We ran r²SCAN on an In_Ru center in NiCo2Ru (space group P-6m2, hexagonal) (1 of 9 replaced) and found that its a is 2.574 Å, its unit-cell parameter c is 8.235 Å, its mean dopant-site bond length (CN = 12) is 2.645 Å and its relative change in volume per atom is 1.746 %.
We ran r²SCAN on Cr2Ni9Sn (space group P4/mmm) (remark: metallic, and in good metals electrons carry most of the heat) and found that its ratio of bulk to shear moduli (K/G) is 2.21, its longitudinal speed of sound is 5.81 km s⁻¹, its transverse sound velocity is 3.09 km s⁻¹, its mean sound velocity v_m is 3.45 km s⁻¹, its T_Debye is 455 K and its minimum phonon thermal conductivity is 1.3 W m⁻¹ K⁻¹.
We ran r2SCAN+U on Cu3Pb2B4O11 (space group P2/c, monoclinic) and found that its Curie–Weiss temperature is -12 K.
When Ni2PdCu3Fe6 (space group P4/mmm, tetragonal) is calculated with GGA-PBEsol, the ΔH_f is 0.08 eV atom⁻¹.
We ran GGA-PBEsol on SrCs2I3Cl (space group Immm, orthorhombic) (at the lattice parameters of Cs2CaI3Cl) and found that its lowest optical-branch frequency at the BZ center (negative for an imaginary mode) is -48.04 cm-1, its mean electronic dielectric constant ε_∞ is 3.186 and its orientationally averaged refractive index in the long-wavelength limit is 1.785.
We ran r2SCAN with HSE06 band edges on a Ta_U center in UO2Cl2 (space group Pnma, orthorhombic) (in equilibrium with the competing phases the host would decompose into) (remark: further charges may be stable) and found that its formation energy at the VBM for charge state +1 is 1.79 eV, its formation energy at the VBM for charge state 0 is 3.64 eV and its formation energy at the VBM for charge state -1 is 5.35 eV.
When TaRuAs (space group F-43m) is calculated with r²SCAN, the root-mean-square displacement of Ta along one axis at 298 K is 0.056 Å, the root-mean-square displacement of Ru along one axis at 298 K is 0.057 Å and the root-mean-square displacement of As along one axis at 298 K is 0.064 Å.
We ran HSE12 on GaNi5P (space group P4/mmm, tetragonal) ((100) in-plane biaxial strain of +0.8%) and found that its computed E_gap is 0.00 eV.